[vdW-DF-C09] Nb2MoRu (Fm-3m): unit cell volume (Z = 4) = 255.1 Å³
[r2SCAN+rVV10] Sr2CuIn3 (Cm): unit cell volume (Z = 2) = 323.5 Å³
[MACE-MPA-0 (machine-learned potential)] Hf2IrSi2 (C2/m): cell volume V (20 atoms) = 330.8 Å³, volume per atom = 16.54 Å³
[r2SCAN meta-GGA] BaCrIO6 (P312): unit cell volume = 134.3 Å³, number of atoms in the cell = 9
[CHGNet 0.3.0 (machine-learned potential)] Co2OS (Pmmn) (remark: doubtful: it relaxed to a cell whose proportions differ from the given one's by over 8%): unit cell volume (8 atoms) = 96.05 Å³, volume per atom = 12.01 Å³
[DFT-LDA] AuCu2In (P4/mmm): unit cell volume (Z = 1) = 58.25 Å³, volume per atom = 14.56 Å³
[DFT (PBEsol)] Cu4P3Te4 (P-1): unit cell volume (22 atoms) = 479.5 Å³, volume per atom = 21.80 Å³
[r2SCAN meta-GGA] CaNiH3 (Pm-3m): cell volume (5 atoms) = 42.82 Å³